{"compound": "ZrMoO5", "space_group": "Pmn2_1, no. 31", "method": "DFT-PBE", "volume of the unit cell (14 atoms) [Å³]": 206.8}